hybrid DFT (HSE06) run on CoAuO2 in R-3m finished: HSE06 bulk modulus = 214 GPa, shear modulus (HSE06) = 83 GPa, HSE06 Young's modulus = 221 GPa
hybrid DFT (HSE06) run on Cu1 O2 Rb1 in Cmcm finished: HSE06 bulk modulus = 36 GPa, shear modulus (HSE06) = 17 GPa, HSE06 Young's modulus = 43 GPa
hybrid DFT (HSE06) run on NaAgCu2O4 in C2/m (remark: relaxed again to a volume 8% larger than its try's) finished: HSE06 bulk modulus = 46 GPa, shear modulus (HSE06) = 22 GPa, HSE06 Young's modulus = 58 GPa
hybrid DFT (HSE06) run on sodium monouranate (Na₂UO₄) in Cmmm finished: HSE06 bulk modulus = 44 GPa, shear modulus (HSE06) = 26 GPa, HSE06 Young's modulus = 66 GPa